Simulation summary

r²SCAN predicts that Pt6Ag5 (C2/m) has a width of the hyperbolic region of 0.00 eV and an average imaginary part of the interband relative permittivity (800–2500 nm) of 60. r²SCAN + spin-orbit coupling predicts that Li2ZnGe (F-43m) has a spin-orbit splitting energy Δ0 of the valence band of 0.19 eV, a valence-band spin splitting of 0.00 meV and a SOC-induced conduction-band spin splitting of 0.00 meV. r²SCAN predicts that Y2VO4(AsO4) (I-4m2) has a powder d_eff of 0.88 pm/V, a max. d_SHG (all polarizations parallel) of 1.20 pm/V and a Miller coefficient of 0.047 pm/V. r²SCAN+rVV10 gives Rb4LaY3Te8 (R-3m) an average QTAIM atomic volume of Rb of 29.8 Å3, an average QTAIM atomic volume of La of 23.4 Å3, an average QTAIM atomic volume of Y of 16.8 Å3 and an average QTAIM atomic volume of Te of 51.3 Å3.